Computed values

Crystal  Symmetry  Case  Theory  Remark  Result
calcium rhodium zinc germanide Ca2Rh4ZnGe3  P-4m2  -  r2SCAN  -  formation enthalpy -0.8 eV per atom
lithium cobalt hydride Li3Co2H9  P63/mmc  -  r²SCAN shifted to the HSE06 gap  -  RI at 589 nm (polarization ⊥ c) 2.00; refractive index for 589 nm light polarised parallel to the c-axis 2.16
IrCl4F6  P21/c  -  r²SCAN+rVV10  -  magnetic moment at the Ir site 1.09 μ_B
strontium calcium copper antimonide SrCaCuSb2  Cmc21  -  r²SCAN+rVV10  -  unscreened Drude plasma frequency ħω_p 2.43 eV; lowest principal unscreened plasma frequency 1.62 eV; lowest plasmon energy 1.34 eV; extent of the optically clear region above the plasmon energy 0.00 eV; solar absorptivity of the opaque material 66 %; luminous transmittance T_lum for a 10 nm thin film 58 %
rubidium nickel sulfide Rb2Ni3S4  Fmmm  -  r²SCAN shifted to the HSE06 gap  -  n (E ∥ a, λ = 589 nm) 2.66; refractive index along the b axis at 589 nm 2.65; refractive index for 589 nm light polarised parallel to the c-axis 2.49
Ag2CdSnTe3S  Cm  interstitial Ag  the study of a defect (r²SCAN+rVV10, against HSE06's band edges)  -  energy of formation of the defect with the Fermi energy at the gap centre, in the growth limit that favours it 0.66 eV; ΔE_f of the interstitial (E_F at mid-gap, μ of the pure element) 0.54 eV
CuF2ITl  P21/m  -  HSE06  -  theoretical VBM–CBM gap 1.6 eV
potassium terbium scandium sulfide K3Tb2ScS6  C2/m  -  r²SCAN+rVV10  -  electron effective mass m* 0.64 m0
Ba2GaGeAs  P21/m  -  r²SCAN+rVV10  -  absorption cross section per unit volume of a small sphere in water from 400 to 700 nm 14 μm²/μm³; absorption cross section per unit volume of a small sphere in water from 700 to 1350 nm 4.9 μm²/μm³
LaFe2C2  I4/mmm  +3% biaxial strain in the (001) plane  PBEsol+DMFT  -  largest persistent d-electron local moment in the paramagnet 0.124 μ_B; largest instantaneous d-shell magnetic moment 1.716 μ_B; m*/m_band 1.216
cobalt indium carbide Co3InC  Pm-3m  -  r²SCAN + spin-orbit coupling  -  Co orbital magnetic moment (spin quantization axis along a) 0.021 μ_B
intermetallic W3Hg  Pm-3n  -  PBEsol  without LO-TO splitting  maximum zone-center phonon frequency (no LO-TO splitting) 206 cm⁻¹